DFT results

In₆AsSb₅ [Pmm2] was studied in PBEsol, where its unit-cell volume equals 402.3 Å³ and its number of atoms in the cell equals 12.
Ba3Sc2O6 [I4/mmm] was studied in r2SCAN, where its unit-cell volume equals 368.7 Å³, its number of atoms in the cell equals 22 and its volume per atom equals 16.76 Å³.
Within r2SCAN+D3(BJ), Bi5SbS4Te5 [Cm] is found to have a unit-cell volume (Z = 2) of 926.1 Å³.
Within PET-MAD-S 1.6 (machine-learned potential), RbBr₂I [P4/mmm] is found to have a unit-cell volume of 228.5 Å³ and a number of formula units Z of 1.